Crystal & Space group & System & Functional & Remark & Electron band mass [mₑ] & experiment \\
\hline
KPr(CO3)2 & C2/c & - & r²SCAN & - & 1.40 & - \\
half-Heusler TiNiSn & - & - & r²SCAN & - & 0.86 & electron mass 1.9 m_e (half-Heusler, polycrystal, 1.3e+19 carriers per cm³, 298 K, density-of-states, derived from Seebeck coefficient and carrier density, minor Ti6Sn5 and Sn phases, Seebeck and Hall) \\
orthorhombic BaCuPo2O7 & Ama2 & - & r²SCAN & - & 1.80 & - \\
monoclinic Li4Pa3S8 & C2 & - & r²SCAN & - & 36.00 & - \\
orthorhombic BaPbSn2F8 & Imm2 & - & HLE17 & - & 1.53 & - \\
half-Heusler NbFeSb & - & - & r²SCAN & - & 0.35 & - \\
triclinic C28H26N4S4 & P-1 & - & r2SCAN+rVV10 & - & 18.00 & - \\
triclinic C2H8ClN5O & P-1 & -1.5% uniaxial strain along [001] & HSE06+D3(BJ) & doubtful & 4.42 & - \\
orthorhombic AgInSnS4 & Imma & - & r²SCAN & - & 0.19 & - \\
GaSc2Al3N6 & P3m1 & - & TASK & - & 0.54 & - \\
trigonal RbK2YV2O8 & P-3m1 & - & r²SCAN & - & 1.80 & - \\
monoclinic YCuSe2 & P2/m & - & r²SCAN & - & 0.41 & - \\
orthorhombic NaSc(BH4)4 & Cmcm & - & r²SCAN & - & 2.00 & - \\
Na3Ca2SbS6 & C2/m & - & r²SCAN & - & 0.72 & - \\
orthorhombic Na3Al2As3 & Cmcm & - & r²SCAN & - & 0.51 & - \\
tetragonal CsAgCdSe2 & I-4m2 & - & r²SCAN & - & 0.20 & - \\
monoclinic C2H3Cd2N3O5S & C2/c & - & r2SCAN+rVV10 & - & 0.60 & - \\
CaICl & C2/m & - & HSE06 with spin-orbit coupling where it matters, over all directions & - & 0.96 & - \\
rhombohedral Y3InAlN5 & R3m & on the lattice of Sc3InAlN5 & r²SCAN & - & 0.39 & - \\
rhombohedral K3Ag3Sb2 & R-3m & - & r2SCAN+rVV10 & - & 0.30 & - \\
cubic LiNbIrTl & F-43m & on the lattice of LiNbIrAl & HSE06 & - & 0.38 & - \\
NaBaAgSnSe4 & I-4 & - & r2SCAN+rVV10 & - & 0.25 & - \\
tetragonal Na2NpTiO6 & P4mm & - & r²SCAN & - & 2.20 & - \\
MgHg3S4 & P-43m & - & BLYP & doubtful: the gap is so narrow that the bands may be inverted & 0.04 & - \\